First-principles data

r2SCAN predicts that Mg<sub>4</sub>Rh<sub>2</sub>SnGe [#187] has an absorption of a small sphere in water (400 to 700 nm) of 21 μm²/μm³ and an absorption of a small sphere in water (700 to 1350 nm) of 4.8 μm²/μm³.